DFT results

crystal	symmetry	theory	result
Mo<sub>3</sub>B	Cmcm	DFT-r2SCAN	elastic constant C<sub>11</sub> 441 GPa; elastic constant C<sub>12</sub> 199 GPa; elastic constant C<sub>13</sub> 199 GPa; elastic constant C<sub>22</sub> 417 GPa; elastic constant C<sub>23</sub> 247 GPa; elastic constant C<sub>33</sub> 434 GPa
Ni<sub>5</sub>B<sub>16</sub>	Pmma	DFT-r2SCAN	elastic constant C<sub>44</sub> 179 GPa; elastic constant C<sub>55</sub> 164 GPa; elastic constant C<sub>66</sub> 174 GPa
CaCo2SiC	Cmcm	DFT-r2SCAN	elastic constant C<sub>11</sub> 231 GPa; elastic constant C<sub>12</sub> 88.0 GPa; elastic constant C<sub>13</sub> 104 GPa; elastic constant C<sub>22</sub> 316 GPa; elastic constant C<sub>23</sub> 74.1 GPa; elastic constant C<sub>33</sub> 275 GPa
Er3NiSi3	C2/m	DFT-r2SCAN	elastic constant C<sub>11</sub> 207 GPa; elastic constant C<sub>12</sub> 62.5 GPa; elastic constant C<sub>13</sub> 44.6 GPa; elastic constant C<sub>22</sub> 200 GPa; elastic constant C<sub>23</sub> 69.8 GPa; elastic constant C<sub>33</sub> 200 GPa
Sc3AgAu2	P4/mmm	DFT-r2SCAN	elastic constant C<sub>11</sub> 142 GPa; elastic constant C<sub>12</sub> 89.4 GPa; elastic constant C<sub>13</sub> 88.7 GPa; elastic constant C<sub>33</sub> 138 GPa; elastic constant C<sub>44</sub> 52.8 GPa; elastic constant C<sub>66</sub> 53.1 GPa
C<sub>15</sub>H<sub>12</sub>N<sub>2</sub>OS	P-1	r2SCAN+rVV10	elastic constant C<sub>24</sub> -1.2 GPa; elastic constant C<sub>25</sub> 1.3 GPa; elastic constant C<sub>26</sub> -3.3 GPa; elastic constant C<sub>34</sub> 0.6 GPa; elastic constant C<sub>35</sub> -1.4 GPa; elastic constant C<sub>36</sub> 2.0 GPa
Sr<sub>5</sub>Ba<sub>2</sub>B<sub>4</sub>S<sub>13</sub>	C2/c	DFT-r2SCAN	elastic constant C<sub>44</sub> 19.4 GPa; elastic constant C<sub>55</sub> 26.6 GPa; elastic constant C<sub>66</sub> 20.0 GPa; elastic constant C<sub>15</sub> -3.7 GPa; elastic constant C<sub>25</sub> 0.6 GPa; elastic constant C<sub>35</sub> 4.2 GPa
TaTi<sub>3</sub>C	C2/m	DFT-r2SCAN	elastic constant C<sub>11</sub> 254 GPa; elastic constant C<sub>12</sub> 132 GPa; elastic constant C<sub>13</sub> 98.0 GPa; elastic constant C<sub>22</sub> 258 GPa; elastic constant C<sub>23</sub> 134 GPa; elastic constant C<sub>33</sub> 231 GPa
Co<sub>2</sub>ZrHfSb<sub>2</sub>	Pm	DFT-r2SCAN	elastic constant C<sub>46</sub> 0.0 GPa
AgRb<sub>2</sub>I<sub>3</sub>	Pnma	r2SCAN+rVV10	elastic constant C<sub>11</sub> 19.7 GPa; elastic constant C<sub>12</sub> 13.3 GPa; elastic constant C<sub>13</sub> 10.9 GPa; elastic constant C<sub>22</sub> 23.5 GPa; elastic constant C<sub>23</sub> 9.5 GPa; elastic constant C<sub>33</sub> 24.7 GPa
Nb<sub>3</sub>Ti<sub>4</sub>	I4/mmm	DFT-r2SCAN	elastic constant C<sub>11</sub> 189 GPa; elastic constant C<sub>12</sub> 98.9 GPa; elastic constant C<sub>13</sub> 98.0 GPa; elastic constant C<sub>33</sub> 169 GPa; elastic constant C<sub>44</sub> 18.8 GPa; elastic constant C<sub>66</sub> 29.1 GPa
ordered AuSe<sub>0.5</sub>S<sub>0.5</sub>	Cm	r2SCAN+rVV10	elastic constant C<sub>11</sub> 36.3 GPa; elastic constant C<sub>12</sub> 17.5 GPa; elastic constant C<sub>13</sub> 27.9 GPa; elastic constant C<sub>22</sub> 116 GPa; elastic constant C<sub>23</sub> 29.9 GPa; elastic constant C<sub>33</sub> 49.1 GPa
IrO<sub>2</sub>	P4<sub>2</sub>/mnm	DFT-r2SCAN	elastic constant C<sub>11</sub> 339 GPa; elastic constant C<sub>12</sub> 280 GPa; elastic constant C<sub>13</sub> 212 GPa; elastic constant C<sub>33</sub> 669 GPa; elastic constant C<sub>44</sub> 117 GPa; elastic constant C<sub>66</sub> 230 GPa
Y<sub>2</sub>Na<sub>2</sub>B<sub>2</sub>TeO<sub>10</sub>	P2<sub>1</sub>/c	DFT-r2SCAN	elastic constant C<sub>44</sub> 47.8 GPa; elastic constant C<sub>55</sub> 42.1 GPa; elastic constant C<sub>66</sub> 47.9 GPa; elastic constant C<sub>15</sub> -3.7 GPa; elastic constant C<sub>25</sub> 8.5 GPa; elastic constant C<sub>35</sub> -35.0 GPa
BiPt<sub>5</sub>Mn	P4/mmm	DFT-r2SCAN	elastic constant C<sub>11</sub> 240 GPa; elastic constant C<sub>12</sub> 151 GPa; elastic constant C<sub>13</sub> 137 GPa; elastic constant C<sub>33</sub> 223 GPa; elastic constant C<sub>44</sub> 56.8 GPa; elastic constant C<sub>66</sub> 101 GPa
CuP<sub>2</sub>O<sub>6</sub>	C2/c	DFT-r2SCAN	elastic constant C<sub>46</sub> 25.1 GPa
InTe<sub>2</sub>	C2/m	r2SCAN+rVV10	elastic constant C<sub>11</sub> 52.6 GPa; elastic constant C<sub>12</sub> 18.9 GPa; elastic constant C<sub>13</sub> 14.5 GPa; elastic constant C<sub>22</sub> 81.7 GPa; elastic constant C<sub>23</sub> 16.9 GPa; elastic constant C<sub>33</sub> 31.0 GPa
AuZr<sub>3</sub>CN	P-3m1	DFT-r2SCAN	elastic constant C<sub>11</sub> 304 GPa; elastic constant C<sub>12</sub> 122 GPa; elastic constant C<sub>13</sub> 120 GPa; elastic constant C<sub>33</sub> 306 GPa; elastic constant C<sub>44</sub> 54.7 GPa; elastic constant C<sub>14</sub> -9.0 GPa
Au<sub>2</sub>CuLa<sub>8</sub>	C2/m	DFT-r2SCAN	elastic constant C<sub>46</sub> 2.4 GPa
WHfSi	Pnma	DFT-r2SCAN	elastic constant C<sub>44</sub> 145 GPa; elastic constant C<sub>55</sub> 119 GPa; elastic constant C<sub>66</sub> 166 GPa
Ga<sub>2</sub>RuMg	P2<sub>1</sub>/c	DFT-r2SCAN	elastic constant C<sub>44</sub> 67.8 GPa; elastic constant C<sub>55</sub> 51.2 GPa; elastic constant C<sub>66</sub> 40.5 GPa; elastic constant C<sub>15</sub> 6.6 GPa; elastic constant C<sub>25</sub> 12.2 GPa; elastic constant C<sub>35</sub> 23.0 GPa
Al<sub>2</sub>Pt<sub>3</sub>Ti	Pmmm	DFT-r2SCAN	elastic constant C<sub>11</sub> 256 GPa; elastic constant C<sub>12</sub> 143 GPa; elastic constant C<sub>13</sub> 187 GPa; elastic constant C<sub>22</sub> 375 GPa; elastic constant C<sub>23</sub> 124 GPa; elastic constant C<sub>33</sub> 301 GPa
Ag<sub>2</sub>SrSiSe<sub>4</sub>	I222	r2SCAN+rVV10 and r2SCAN	elastic constant C<sub>44</sub> 18.4 GPa; elastic constant C<sub>55</sub> 18.5 GPa; elastic constant C<sub>66</sub> 20.0 GPa
MoPdPt6	P4/mmm	DFT-r2SCAN	elastic constant C<sub>11</sub> 356 GPa; elastic constant C<sub>12</sub> 219 GPa; elastic constant C<sub>13</sub> 220 GPa; elastic constant C<sub>33</sub> 355 GPa; elastic constant C<sub>44</sub> 112 GPa; elastic constant C<sub>66</sub> 121 GPa